First-principles data

formula & space group & system & functional & remark & result \\
\hline
Sn$_2$Ag$_4$Se$_5$ & #166 & (10$\bar{1}$1) face, 3.6-Å-thick slab & HISS & - & calculated band gap E$_g$ 0.00 eV \\
NaCN phase III & - & - & r2SCAN & - & C44 5.7 GPa; C55 16.3 GPa; C66 10.6 GPa \\
ZnGaAlO4 & Imma & - & r2SCAN & - & specific heat c at T = 300 K 0.562 J/(g K) \\
Ag₂NaAsCl₆ & R3 & - & r2SCAN+rVV10 & - & distance between the nearest arsenic and chlorine atoms 2.45 angstrom; distance between the nearest silver and chlorine atoms 2.57 angstrom; distance between the nearest sodium and chlorine atoms 2.73 angstrom \\
In$_3$IrRh$_2$Y$_3$ & #189 & - & r2SCAN & - & C11 153 GPa; C12 95.7 GPa; C13 91.1 GPa; C33 133 GPa; C44 45.6 GPa \\
Ba2Ag3AuGa4 & P-4m2 & - & r2SCAN & - & incompressibility 56 GPa \\
Bi$_2$Y$_6$Sb$_3$Te & #12 & - & r2SCAN+rVV10 & - & incompressibility 64 GPa \\
Cr$_{23}$C$_6$ & #225 & Zr-for-Cr substitution (12-fold site), sublattice concentration 1/23 & LDA & doubtful: it includes the strain energy of another functional's geometry & substitution energy 0.91 eV \\
Bi$_2$IrZr$_4$ & #140 & - & r2SCAN & - & ε$_2$^inter(3 eV) 14; ε$_2$^inter(5 eV) 14 \\
AuScS2 & R-3m & - & r2SCAN+rVV10 & - & D$_{calc}$ 5.69 g/cc; cohesive energy per atom 4.91 eV atom⁻¹ \\
Pu$_2$NpRb$_2$S$_6$ & #12 & - & r2SCAN+rVV10 & - & calculated minimum vertical gap between the valence and conduction bands 0.59 eV \\
Ga$_5$N$_2$P$_2$As & #44 & uniaxially strained by +2% along [010], zero transverse strain & PBEsol & - & calculated band gap E$_g$ 0.32 eV \\
CuGePS & #160 & vanadium-for-Cu substitution & r2SCAN with HSE06 band edges & further charges may be stable & (+2/+1) level relative to the valence band maximum 0.25 eV; (+2/+1) level's depth below the conduction band minimum 0.39 eV \\
Pt$_5$Ni$_3$ & #123 & (104) face, top layer Pt5Ni3, then Pt5Ni3 & r2SCAN & - & vacuum work function 5.16 eV \\
HfCdMgO$_4$ & #74 & - & MACE-MPA-0 (machine-learned potential) & - & modulus of rigidity (Hill average) 50.03 GPa; modulus of elasticity (Hill average) 132.8 GPa; VRH Poisson's ratio 0.327; longitudinal sound velocity v$_l$ (polycrystalline) 5.337 km s⁻¹; transverse sound velocity v$_t$ of the polycrystalline aggregate 2.706 km s⁻¹; θ$_D$^el 382.4 K \\
MnRb$_2$SiS$_4$ & #70 & - & r2SCAN+rVV10 & - & average electron effective mass 9.40 m0 \\
Be$_6$Co$_2$B & #189 & - & r2SCAN & - & mean atomic volume 8.2 A^3/atom \\
RbEuSe$_2$O$_8$ & #12 & - & r2SCAN shifted to the HSE06 gap & - & static refractive index n(0) 1.60; electronic dielectric constant 2.56; 589 nm refractive index 1.62; optical birefringence (λ → ∞) 0.031; birefringence Δn at 589 nm 0.034; Abbe number 31 \\
Pt$_6$Fe$_3$Sc$_2$Zr & #12 & - & PBEsol & - & incompressibility 204 GPa \\
Rh4Zn3Sn & P4/mmm & - & r2SCAN & - & shear modulus 86.9 GPa; E 227 GPa; Poisson ratio 0.31; D$_{calc}$ 10.7 g/cc; B 195 GPa; universal anisotropy 0.32 \\
CeLaSe$_2$S & #63 & - & r2SCAN+rVV10 & - & formation energy -2.34 eV atom⁻¹ \\
Sn$_2$BeMgP$_4$ & #82 & C-for-P substitution & DD-RSH-CAM & further charges may be stable & acceptor ionization energy (0/-1) 0.24 eV; (0/-1) level's depth below the conduction band minimum 1.75 eV \\
PbMgF$_6$ & #225 & - & r2SCAN & - & D$_{calc}$ 4.354 g/cc; average nearest-neighbor distance ⟨d$_{NN}$⟩ 1.988 angstrom; lattice constant a 8.078 angstrom; average Pb-site bond length (6 nearest neighbors) 2.062 angstrom \\
GeBi2Po2Te2 & R-3m & - & r2SCAN+D4 & without spin-orbit coupling & calculated band gap E$_g$ 0.53 eV \\
ZnSe(110) on GaP(110) & - & - & r2SCAN+rVV10 & - & interfacial work of separation 1.56 J/m2; closest atomic contact across the interface 2.30 angstrom; interface dipole Δ -0.08 eV \\
Bi$_2$Ge$_3$Te$_6$ & #166 & holes & HSE06 + SOC & - & thermopower S with 1e+20 carriers/cm³ at 900 K 251 μV K⁻¹ \\
ZnTi & #123 & - & r2SCAN & - & unscreened Drude plasma energy 4.73 eV; minimum unscreened ħω_p over polarizations 3.76 eV; lowest volume plasmon energy E$_p$ 15.06 eV; solar absorptance α$_s$ (opaque) 44 %; T$_{lum}$ (film thickness 10 nm) 26 %; energy width ΔE of the hyperbolic window 0.00 eV \\
CaFe3O4 & I-42m & - & r2SCAN & - & shear modulus 35 GPa; E 97 GPa \\
TbSCl & P21/c & - & r2SCAN+rVV10 & 4f moments left out & magnetization M 0.00 μB per atom \\
Ba3Zn2In2 & C2/m & - & r2SCAN & - & ε$_2$^inter(0.5 eV) 50; ε$_2$^inter(0.75 eV) 34; ε$_2$^inter(1 eV) 29; ε$_2$^inter(1.25 eV) 27; ε$_2$^inter(1.5 eV) 21; ε$_2$^inter(2 eV) 7.9 \\
Zn$_{29.8}$Ga$_{7.6}$Hf$_{7.1}$O$_{55.5}$ glass & - & - & r2SCAN+rVV10 & a learned potential made the glass & material density 6.298 g/cc; E 103.529 GPa; mean number of nearest neighbours around a cation 4.524; mean bond distance 1.990 angstrom; ΔE$_{form}$ -2.088 eV atom⁻¹ \\
SnY$_3$S$_2$ & #164 & - & r2SCAN & - & plasma frequency 3.85 eV; Fermi velocity v$_F$ (rms) 4.76 ×10⁵ m/s; resistivity–mean free path product (ρλ) 17.3 ×10⁻¹⁶ Ω m²; smallest principal plasma frequency 2.05 eV; Drude plasma energy (maximum over directions) 4.48 eV; resistivity–mean free path product along the best axis 12.9 ×10⁻¹⁶ Ω m² \\